Simulation summary

HSE06 predicts that rhombohedral NiTi₂(PO₄)₃ [#167] has a maximum absolute local magnetic moment on Ni (atomic-sphere integration) of 1.78 μ_B and a maximum absolute local magnetic moment on Ti (atomic-sphere integration) of 0.36 μ_B. HSE06 predicts that Sr2YCu2GaO7 [Ima2] has a maximum absolute local magnetic moment on Cu (atomic-sphere integration) of 0.68 μ_B. HSE06 gives wilhelmkleinite (ZnFe₂(AsO₄)₂(OH)₂) a maximum absolute local magnetic moment on Fe (atomic-sphere integration) of 4.01 μ_B and a maximum absolute local magnetic moment on O (atomic-sphere integration) of 0.11 μ_B. HSE06 gives monoclinic Cs₂KSb₂ [#15] a maximum absolute local magnetic moment on Sb (atomic-sphere integration) of 0.15 μ_B. HSE06 predicts that orthorhombic MgCoF₅ [#71] has a maximum absolute local magnetic moment on Co (atomic-sphere integration) of 3.19 μ_B and a maximum absolute local magnetic moment on F (atomic-sphere integration) of 0.12 μ_B. HSE06 gives monoclinic CsPdP₂O₇ [#5] a maximum absolute local magnetic moment on Pd (atomic-sphere integration) of 0.54 μ_B and a maximum absolute local magnetic moment on O (atomic-sphere integration) of 0.11 μ_B. HSE06 predicts that tetragonal MnTiMoO₆ [#102] has a maximum absolute local magnetic moment on Mn (atomic-sphere integration) of 3.45 μ_B and a maximum absolute local magnetic moment on Mo (atomic-sphere integration) of 0.51 μ_B. HSE06 predicts that Mg2MnTaO6 [P1] has a maximum absolute local magnetic moment on Mn (atomic-sphere integration) of 3.32 μ_B. HSE06 gives orthorhombic Ca₂VO₃ [#71] a maximum absolute local magnetic moment on V (atomic-sphere integration) of 2.26 μ_B. HSE06 predicts that monoclinic Sc₂HBr₃ [#12] has a maximum absolute local magnetic moment on Sc (atomic-sphere integration) of 0.27 μ_B. HSE06 gives KCu2MoBr8 [P-1] a maximum absolute local magnetic moment on Mo (atomic-sphere integration) of 2.24 μ_B and a maximum absolute local magnetic moment on Cu (atomic-sphere integration) of 0.56 μ_B. HSE06 gives monoclinic KCuPO₄·H₂O [#14] a maximum absolute local magnetic moment on Cu (atomic-sphere integration) of 0.75 μ_B. HSE06 gives monoclinic BaCoTe₂O₈ [#12] a maximum absolute local magnetic moment on Co (atomic-sphere integration) of 2.60 μ_B. HSE06 predicts that triclinic KCr₂SnO₈ [#1] has a maximum absolute local magnetic moment on Cr (atomic-sphere integration) of 0.74 μ_B. HSE06 gives tetragonal Sc₅Se₄ [#87] a maximum absolute local magnetic moment on Sc (atomic-sphere integration) of 0.29 μ_B. HSE06 predicts that RbTlRhCl6 [P312] has a maximum absolute local magnetic moment on Tl (atomic-sphere integration) of 0.27 μ_B. HSE06 gives triclinic MnV₃(PO₄)₆ [#1] a maximum absolute local magnetic moment on Mn (atomic-sphere integration) of 2.59 μ_B and a maximum absolute local magnetic moment on V (atomic-sphere integration) of 0.79 μ_B. HSE06 gives AcRuO4Cl [C2/m] a maximum absolute local magnetic moment on Ru (atomic-sphere integration) of 0.79 μ_B and a maximum absolute local magnetic moment on O (atomic-sphere integration) of 0.19 μ_B.